Simulation summary

| Crystal | Space group | Method | Shear modulus [GPa] | Young's modulus [GPa] | Poisson ratio | Density [g/cm³] | Hydrostatic bulk modulus [GPa] | Universal anisotropy index |
|---|---|---|---|---|---|---|---|---|
| CaV2O4 | P21/m | r2SCAN+U | 66.6 | 171 | 0.28 | 4.08 | 132 | 0.83 |